First-principles data

Crystal  Symmetry  Theory  Cell volume [Å³]  Number of formula units Z
ZrW₂TiC₄  C2/m  PET-OMAD-S (machine-learned potential)  171.0  2